Calculated properties

crystal  space group  functional  E_above_hull [meV/atom]  cohesive energy [eV atom⁻¹]  ρ_calc [g/cc]
RuC4O4F6  P-1, No. 2  r2SCAN+rVV10  134  5.05  2.98